{"formula": "S substituting for Ge or Si at the C49-TiSi2(010)/Si0.5Ge0.5(001) interface", "case": "1.62×10¹⁴ atoms/cm²", "xc": "DFT-HSE06", "remark": "a nearly equal site gives another shift; a lone dopant may differ; an idealized interface; the same calculation in r2SCAN failed its lab check", "dopant energy at the interface relative to that in bulk Si0.5Ge0.5 [eV]": -3.23, "dopant energy at the interface minus that in bulk C49-TiSi2 [eV]": -2.61, "dopant transfer energy from bulk Si0.5Ge0.5 to bulk C49-TiSi2 [eV]": -0.63, "change in n-type Schottky barrier height (doped − undoped) [eV]": -0.02}
{"formula": "Li as an interstitial at the interface of Si0.75Ge0.25 on Si(110)", "case": "1.19×10¹⁴ per cm²", "xc": "DFT-HSE06", "remark": "the alloy is an ordered stand-in", "ΔE_seg (bulk Si → interface) [eV]": -0.06, "dopant energy at the interface relative to that in bulk Si0.75Ge0.25 [eV]": 0.01, "ΔE for impurity transfer (bulk Si → bulk Si0.75Ge0.25) [eV]": -0.07}
{"formula": "S in place of As at the interface of Au(001) on GaAs(001)", "case": "1.56×10¹⁴ per cm²", "xc": "DFT-HSE06", "remark": "the reference site may not be converged; a lone dopant may differ; an idealized interface; the same calculation in r2SCAN failed its lab check on Si and Ge", "dopant energy at the interface relative to that in bulk GaAs [eV]": -0.97}
{"formula": "Be-for-Al or Be-for-Ga substitution at the heterointerface of AlAs on (001)-oriented GaAs", "case": "0.78×10¹⁴ atoms/cm²", "xc": "DFT-r2SCAN", "dopant energy at the interface relative to that in bulk GaAs [eV]": 0.05, "dopant energy at the interface relative to that in bulk AlAs [eV]": -0.32}
{"formula": "In_Ge or In_Si at the Si0.5Ge0.5/Ge(001) heterointerface", "case": "1.55×10¹⁴ atoms/cm²", "xc": "DFT-r2SCAN", "remark": "the alloy is an ordered stand-in", "ΔE_seg (bulk Ge → interface) [eV]": 0.02, "dopant energy at the interface relative to that in bulk Si0.5Ge0.5 [eV]": -0.22, "ΔE for impurity transfer (bulk Ge → bulk Si0.5Ge0.5) [eV]": 0.24}
{"formula": "F in an interstitial site at the interface between NiGe(001) and the Ge(001) substrate", "case": "1.03×10¹⁴ atoms/cm²", "xc": "DFT-HSE06", "remark": "another sort of site lies lower; the contact is strongly strained; an idealized interface; the same calculation in r2SCAN failed its lab check", "ΔE_seg (bulk Ge → interface) [eV]": -1.81, "dopant energy at the interface relative to that in bulk NiGe [eV]": -3.03, "ΔE for impurity transfer (bulk Ge → bulk NiGe) [eV]": 1.22}
{"formula": "In in place of Al or Ga at the interface of AlAs on GaAs(001)", "case": "1.56×10¹⁴ per cm²", "xc": "DFT-HSE06", "dopant energy at the interface relative to that in bulk GaAs [eV]": -0.05, "dopant energy at the interface relative to that in bulk AlAs [eV]": 0.02, "impurity transfer energy from bulk GaAs to bulk AlAs [eV]": -0.07, "change in the band discontinuities ΔEv and ΔEc (AlAs minus GaAs) [eV]": 0.01}
{"formula": "interfacial Ge occupying the Ga site at the Au(001)/β-Ga2O3(100) contact", "case": "0.71×10¹⁴ atoms/cm²", "xc": "DFT-r2SCAN", "remark": "an idealized interface; this method failed its lab check on Si and Ge", "E_seg from bulk β-Ga2O3 [eV]": -0.16, "change in n-type Schottky barrier height (doped − undoped) [eV]": 0.06}